Simulation summary

According to HSE06 hybrid DFT, the (001) surface of Rh2Ga5 [C2/c] (10.7 Å film) (remark: doubtful: it includes the strain energy of another functional's geometry) has a surface energy per unit area of 1.35 J/m^2.

At the r2SCAN meta-GGA level, the Ga2Ta3(211) surface [P4/mbm, tetragonal] shows a workfunction of 4.48 eV.

At the r2SCAN meta-GGA level, GaIrMnV [I-4m2, tetragonal] shows an unscreened plasma frequency of 3.74 eV, an rms electron group velocity at EF of 3.67 ×10⁵ m/s, a ρ0λ product of 13.5 ×10⁻¹⁶ Ω m², a minimum plasma frequency of 3.36 eV, a ħω_p (max) of 4.41 eV and a resistivity scaling figure of merit ρλ for the best axis of 10.7 ×10⁻¹⁶ Ω m².

At the r2SCAN meta-GGA level, AlMg2CuSe4 [I-42m, tetragonal] shows a cV(298 K) of 0.403 J g⁻¹ K⁻¹.

At the r²SCAN + spin-orbit coupling level, hole carriers in GeSi2S6 [C2/c, monoclinic] shows a (PF/τ)_max (300 K) of 6.2 ×10¹⁰ W/(m K² s), a (PF/τ)_max (600 K) of 14 ×10¹⁰ W/(m K² s) and a (PF/τ)_max (900 K) of 17 ×10¹⁰ W/(m K² s).

At the r²SCAN+rVV10 level, MoCs8As14O4 [C2, monoclinic] shows a rigidity modulus of 4 GPa and a Young's modulus (Y) of 10 GPa.

At the r²SCAN+U level, ZnV2O10P2 [Fdd2, orthorhombic] shows a NV (300 K) of 8.9e+20 per cm³, an energy offset ΔE to the next same-spin valence band of 0.00 eV and a magnitude of the VBM offset between spin channels of 1.33 eV.

At the PBEsol+DMFT at 600 K with U = 5.7 eV, J = 0.45 eV and a fixed double counting level, TiCrMg2N4 [C2/m, monoclinic] (u: 5.7, j: 0.45, double counting: fixed, bands: pbesol, kelvin: 600) shows a DMFT magnetic-ion character of the band-edge states (lesser of the two edge values, 0 if there is no gap or a broad band defines it) of 0.00 %.